At the r2SCAN level, laffittite (HgAgAsS3) shows a largest clamped film e31f of 0.58 C/m² and a largest harvesting figure of 1.6 GPa.